Computed values

At the r2SCAN+rVV10 level, CaIn$_{5}$Bi$_{2}$ (space group Pbam) shows a band centre from the Fermi level (filled shells, Bi 6p) of -2.76 eV.
According to r2SCAN, U$_{4}$Ru$_{7}$As$_{6}$ (space group Im$\bar{3}$m) has a band centre from the Fermi level (filled shells, As 4s) of -11.97 eV, an electrons per atom (filled shells, As 4p) of 3.3 and a band centre from the Fermi level (filled shells, As 4p) of -4.33 eV.
At the r2SCAN+rVV10 level, La$_{4}$BiAs$_{2}$Se (space group P2/m) shows a band centre from the Fermi level (filled shells, Bi 6p) of -2.08 eV, an electrons per atom (filled shells, As 4s) of 1.5, a band centre from the Fermi level (filled shells, As 4s) of -10.44 eV, an electrons per atom (filled shells, As 4p) of 3.8, a band centre from the Fermi level (filled shells, As 4p) of -2.52 eV and an electrons per atom (filled shells, Se 4p) of 4.6.
At the r2SCAN+rVV10 level, TlCuSnTe3 (space group P21/m) shows a band centre from the Fermi level (filled shells, Sn 5s) of -7.46 eV, an electrons per atom (filled shells, Sn 5p) of 2.2, an electrons per atom (filled shells, Te 5s) of 1.8, a band centre from the Fermi level (filled shells, Te 5s) of -11.16 eV, an electrons per atom (filled shells, Te 5p) of 4.4 and a band centre from the Fermi level (filled shells, Te 5p) of -2.58 eV.
According to r2SCAN, Y$_{3}$SnS$_{2}$ (space group P$\bar{3}$m1) has a band centre from the Fermi level (filled shells, S 3p) of -5.39 eV.
At the r2SCAN+rVV10 level, Ca5GaBi6 (space group C2/m) shows a band centre from the Fermi level (filled shells, Bi 6p) of -2.52 eV.
According to r2SCAN+rVV10, La$_{6}$Te$_{3}$SeS$_{2}$ (space group C2/m) has a band centre from the Fermi level (filled shells, Te 5p) of -3.73 eV, an electrons per atom (filled shells, Se 4p) of 4.4, a band centre from the Fermi level (filled shells, Se 4p) of -4.55 eV, an electrons per atom (filled shells, S 3p) of 4.4 and a band centre from the Fermi level (filled shells, S 3p) of -4.80 eV.
At the r2SCAN+rVV10 level, Pb$_{2}$AsI (space group R$\bar{3}$m) shows a band centre from the Fermi level (filled shells, As 4p) of -2.79 eV, an electrons per atom (filled shells, I 5p) of 5.2 and a band centre from the Fermi level (filled shells, I 5p) of -3.48 eV.
According to r2SCAN+rVV10, InSnSe (space group P-3m1) has a band centre from the Fermi level (filled shells, Sn 5p) of -3.09 eV, an electrons per atom (filled shells, Se 4p) of 4.5 and a band centre from the Fermi level (filled shells, Se 4p) of -3.63 eV.
At the r2SCAN+rVV10 level, Sr2Sn3Bi3 (space group P-62m) shows a band centre from the Fermi level (filled shells, Bi 6p) of -1.99 eV.
According to r2SCAN, CaLa$_{2}$InC (space group P4/mmm) has a band centre from the Fermi level (filled shells, In 5p) of -0.64 eV, an electrons per atom (filled shells, C 2p) of 3.4 and a band centre from the Fermi level (filled shells, C 2p) of -1.34 eV.